1. rhombohedral Fe3Ge2 in R-3m: MACE-MPA-0 (machine-learned potential) lowest ω_opt(Γ) (< 0 if imaginary) 96.92 cm⁻¹
2. rhombohedral Cd5S2Se3 in R3m, under biaxial strain of +1% in the (0001) plane, other dimensions fixed: r2SCAN lowest ω_opt(Γ) (< 0 if imaginary) 25.87 cm⁻¹
3. monoclinic C7H4NiO2S7 in C2/c, pressurized to 2 GPa: rVV10 lowest ω_opt(Γ) (< 0 if imaginary) 43.70 cm⁻¹
4. stannite CCdTS in I-42m, +2.4% uniaxial deformation along [100]: PET-MAD-S 1.6 (machine-learned potential) lowest ω_opt(Γ) (< 0 if imaginary) 58.85 cm⁻¹
5. Sc2NbAlC in P4/mmm: PBEsol lowest ω_opt(Γ) (< 0 if imaginary) 175.1 cm⁻¹
6. hexagonal BaNiCuSi in P-6m2: PET-OMat-S (machine-learned potential) lowest ω_opt(Γ) (< 0 if imaginary) 29.00 cm⁻¹
7. hexagonal VHfS4 in P-6m2: rVV10 lowest ω_opt(Γ) (< 0 if imaginary) 23.24 cm⁻¹
8. ThSe2Cl2 in C2/m, +3% biaxial strain in the (001) plane, other dimensions held: rVV10 lowest ω_opt(Γ) (< 0 if imaginary) 31.53 cm⁻¹
9. cubic NiAlSb in F-43m: r2SCAN lowest ω_opt(Γ) (< 0 if imaginary) 206.1 cm⁻¹
10. rhombohedral BaHfBi2 in R-3m: HSE06 lowest ω_opt(Γ) (< 0 if imaginary) 70.99 cm⁻¹
11. lithium niobate-type magnesium metatitanate: rigid-ion Morse (force field) lowest ω_opt(Γ) (< 0 if imaginary) 210.5 cm⁻¹
12. tetragonal Ag2CaSnS4 in I-42m: r2SCAN lowest ω_opt(Γ) (< 0 if imaginary) 33.60 cm⁻¹
13. TiO2(B) in C2/m: PBEsol lowest ω_opt(Γ) (< 0 if imaginary) 120.0 cm⁻¹, one-third of the trace of the high-frequency dielectric tensor 6.075, n∞ (orientational average) 2.465 [expt.: TiO2 (anatase, I41/amd): refractive index 2.52 (powder, pigment); TiO2 (rutile, P42/mnm): electronic permittivity 7]
14. orthorhombic Zr4CN in Cmmm, ε_biax = +1% in the (010) plane: r2SCAN lowest ω_opt(Γ) (< 0 if imaginary) 72.17 cm⁻¹
15. monoclinic Zr2V2CN in P2/m: SevenNet-0 (machine-learned potential) lowest ω_opt(Γ) (< 0 if imaginary) 118.3 cm⁻¹
16. antifluorite magnesium silicide: PBEsol lowest ω_opt(Γ) (< 0 if imaginary) 259.7 cm⁻¹